When ZnGeN2 [R-3m] (+2.4% biaxial strain in the (0001) plane) is calculated with HSE06@PBE, the calculated band gap is 1.6 eV. Measurements on unstrained ZnGeN2 (Pna21) find a band gap of 3.2 eV.